Calculated properties

Q: What does DFT (r2SCAN) give for Cu5YO4 (space group P2/c)?
A: The unit-cell volume (40 atoms) is 536.8 Å³.

Q: What does rigid-ion Morse (force field) give for Ti3SrBa2O9 (space group Amm2) (remark: doubtful)?
A: The unit cell volume (30 atoms) is 377.2 Å³ and the volume per atom is 12.57 Å³.